r²SCAN predicts that sulfur in gold has a slope of SFE versus solute concentration of -1.276 mJ/m² per at.%, a stacking fault energy of the pure metal of 32.428 mJ/m² and a lattice volume expansion per solute atom of 5.028 Å3.